Simulation summary

| formula | space group | theory | result |
|---|---|---|---|
| Y4Fe3CoB4 | P-42m | DFT (r2SCAN) | modulus of rigidity 49 GPa; modulus of elasticity 123 GPa |
| trigonal SrMn2O3 | P-3m1 | r²SCAN+U | modulus of rigidity 51 GPa; modulus of elasticity 136 GPa |
| orthorhombic Ge2VO6 | Cmmm | r²SCAN+U | modulus of rigidity 147 GPa; modulus of elasticity 370 GPa |
| rhombohedral LaAgAl2 | R-3m | DFT (r2SCAN) | modulus of rigidity 35.9 GPa; modulus of elasticity 93.3 GPa; Poisson's ratio 0.30; ρ 5.88 g cm⁻³; bulk modulus (K) 77.5 GPa; elastic anisotropy index Aᵁ 0.47 |